Simulation summary

With r²SCAN, we obtain for CdZn₄S₃Se₂ [R3m] a conventional cell volume (hexagonal axes) of 658.7 Å³, a number of formula units Z of 3 and a volume per atom of 21.96 Å³. With HSE12, we obtain for TiMnCoSn [F4̄3m] a conventional cell volume of 214.9 Å³ and a number of formula units Z of 4. Calculations on Ag₂Zn₂In₂Se₅S [P1] with GGA-PBEsol (remark: doubtful: it relaxed to a cell whose proportions differ from the given one's by over 8%) yield a conventional cell volume (12 atoms) of 299.3 Å³. With SevenNet-l3i5 (machine-learned potential), we obtain for TaCoCu₂ [Pmmn] a conventional cell volume (Z = 2) of 102.4 Å³. Calculations on MgAl₂ZrO₆ [Imm2] with rigid-ion Morse (force field) yield a conventional cell volume (20 atoms) of 192.7 Å³. With HSE06, we obtain for Cd₂HgSnTe₄ [P1] a conventional cell volume (Z = 1) of 273.2 Å³. Calculations on BaSrCdSb2 [Cmc21] with r2SCAN+rVV10 yield a conventional cell volume of 700.0 Å³ and a number of formula units Z of 4. With rev-vdW-DF2, we obtain for CrVN₂Cl₂ [P6̄m2] (remark: not the ground state) a conventional cell volume (6 atoms) of 93.80 Å³ and a volume per atom of 15.63 Å³. With r²SCAN, we obtain for Fe₆Co [R3̄m] a conventional cell volume (hexagonal axes) of 242.3 Å³ and a number of atoms in the cell of 21. Calculations on Ba12Pd5Cu [C2/m] with r2SCAN+rVV10 yield a conventional cell volume of 1630 Å³ and a number of atoms in the cell of 36. Calculations on Mg₂Ni₃Cu [R3̄m] with r²SCAN yield a conventional cell volume (hexagonal axes) of 235.6 Å³ and a number of atoms in the cell of 18. With r²SCAN, we obtain for trimanganese silicide (Mn₃Si) [I4/mmm] a conventional cell volume (8 atoms) of 96.24 Å³. Calculations on Sn₅CdTe₅Se [Cm] with PET-MAD-S 1.6 (machine-learned potential) yield a conventional cell volume of 759.2 Å³ and a number of atoms in the cell of 24. With r2SCAN+rVV10, we obtain for BaCa₃Br₈ [R3̄m] a conventional cell volume (hexagonal axes) of 1236 Å³ and a number of atoms in the cell of 36. With PET-OMAD-S (machine-learned potential), we obtain for PdCuAl₂ [Fm3̄m] a conventional cell volume (Z = 4) of 216.0 Å³. With r²SCAN, we obtain for CoGa₂Te₄ [I4̄] a conventional cell volume of 423.5 Å³ and a number of atoms in the cell of 14. With GGA-PBEsol, we obtain for lanthanum gallate (LaGaO₃) [Imma] a conventional cell volume of 233.8 Å³, a number of atoms in the cell of 20 and a volume per atom of 11.69 Å³. Calculations on ZnPtW2S8 [P42/mcm] with HSE06+D3 yield a conventional cell volume (Z = 2) of 576.7 Å³. Calculations on C₁₆H₁₁BrO [Pc] with r2SCAN+rVV10 yield a conventional cell volume of 592.2 Å³ and a number of atoms in the cell of 58. With LDA, we obtain for Mg₃ZnO₄ [P4̄3m] a conventional cell volume of 91.51 Å³ and a number of atoms in the cell of 8. With PET-OMat-S (machine-learned potential), we obtain for Pd₆FeCoAg₄ [I4/mmm] (remark: not the ground state) a conventional cell volume (Z = 2) of 372.0 Å³ and a volume per atom of 15.50 Å³. Calculations on ZnGa₄Al₇ [P3̄m1] with r²SCAN yield a conventional cell volume (12 atoms) of 194.2 Å³. Calculations on rock salt cesium chloride with GGA-PBE yield a conventional cell volume (Z = 4) of 352.5 Å³. Calculations on La₂AuAlSe₅ [P3m1] with rev-vdW-DF2 yield a conventional cell volume of 247.7 Å³ and a number of atoms in the cell of 9.